{"formula": "ZnBeSe₂", "sg": "Pna2₁, No. 33", "xc": "r2SCAN shifted to the HSE06 gap", "E_onset (direct absorption, α = 1/μm) [eV]": 3.70, "calculated absorption edge offset above E_g [eV]": 0.06, "E_onset (direct absorption, α = 10/μm) [eV]": 4.49, "coefficient of direct absorption for 589 nm light [per μm]": 0.00, "ideal solar cell efficiency for a 0.5 μm thick absorber with direct absorption only [%]": 0.5}
{"formula": "TaWMo₂C₄", "sg": "P3m1, No. 156", "case": "+1% equibiaxial strain in (0001)", "xc": "DFT (LDA)", "average DOS within approximately ±0.2 eV of the Fermi level [states/eV per atom]": 0.348}
{"formula": "LaNbGe₃", "sg": "P6₃/mmc, No. 194", "xc": "DFT (r2SCAN)", "volume per atom [Å^3/atom]": 20.8}
{"formula": "GaAl4P5", "sg": "Imm2", "xc": "DFT (r2SCAN)", "ΔE_f [eV per atom]": -0.70}